| crystal | space group | method | remark | result |
|---|---|---|---|---|
| ZrTiPd₂Sn₂ | P4̄m2 | MACE-MPA-0 (machine-learned potential) | - | cell volume (6 atoms) 125.0 Å³ |
| BaNiRhGe₂ | I4̄m2 | TPSS | - | unit cell volume (Z = 2) 202.6 Å³ |
| W₄Te₇Se | P6₃mc | r²SCAN+rVV10 | - | volume of the unit cell 603.6 Å³; number of formula units Z 2 |
| BiOBr | Pnma | HSEsol | - | cell volume V 257.0 Å³; number of atoms in the cell 12 |
| FeGa3 | P42/mnm | PET-OMat-S (machine-learned potential) | - | conventional cell volume (Z = 4) 257.1 Å³ |
| iodargyrite (AgI) | - | DFT (PBE) | - | cell volume V 145.6 Å³; number of formula units Z 2 |
| Al2Ga3Sb3Se3 | Pmm2 | PET-OMat-S (machine-learned potential) | - | volume of the conventional unit cell (Z = 1) 323.8 Å³ |
| tetragonal perovskite CsAgF₃ | - | DFT (PBE) | - | unit-cell volume 375.6 Å³; number of formula units Z 4 |
| InAl₂PAs₂ | I4̄m2 | DFT (PBEsol) | - | conventional cell volume (Z = 2) 283.6 Å³ |
| Ni₅Rh₂Pt₂ | C2/m | DFT (r2SCAN) | - | volume of the unit cell (18 atoms) 225.7 Å³; volume per atom 12.54 Å³ |
| VAgGa₂ | P4/mmm | PET-OMAD-S (machine-learned potential) | - | unit cell volume (4 atoms) 59.13 Å³ |
| alumotantite (AlTaO₄) | - | MACE-MPA-0 (machine-learned potential) | - | unit cell volume 247.9 Å³; number of formula units Z 4 |
| Cs2UO2Cl4 | C2/m | r²SCAN+D4 | - | cell volume 524.2 Å³; number of atoms in the cell 18 |
| MgInAlTe₄ | I4̄ | r²SCAN+rVV10 | - | volume of the conventional unit cell 468.0 Å³; number of formula units Z 2 |
| Cs₄KCuO₂Se | P4/mmm | hybrid DFT (HSE06) | - | volume of the conventional unit cell (9 atoms) 313.8 Å³ |
| Al2WN4 | R-3 | DFT (r2SCAN) | - | conventional cell volume (hexagonal axes, Z = 18) 1639 Å³ |
| Hf3MoN6 | Pna21 | DFT (r2SCAN) | - | cell volume V 519.6 Å³; number of atoms in the cell 40; volume per atom 12.99 Å³ |
| Gd2PuO6 | Immm | r²SCAN+U | - | unit cell volume (18 atoms) 231.8 Å³ |
| SnPbGe₂F₈ | P1 | DFT (LDA) | doubtful: it relaxed to a cell whose proportions differ from the given one's by over 8% | unit cell volume 167.4 Å³; number of formula units Z 1 |
| Ba2P7I | P21/m | DFT (r2SCAN) | - | unit cell volume (20 atoms) 545.4 Å³; volume per atom 27.27 Å³ |
| Rb₇GaP₈O₂₄ | P1 | r²SCAN+rVV10 | - | unit cell volume 637.6 Å³; number of atoms in the cell 40; volume per atom 15.94 Å³ |
| YCl₃ | C2/m | r²SCAN+rVV10 | - | conventional cell volume (Z = 4) 479.4 Å³; volume per atom 29.96 Å³ |
| Fe₄N | Pm3̄m | MACE-MPA-0 (machine-learned potential) | - | unit cell volume 53.88 Å³; number of formula units Z 1 |
| Ga₄Bi₃SbS₈ | R3̄m | DFT (r2SCAN) | - | cell volume (hexagonal axes, Z = 3) 1118 Å³ |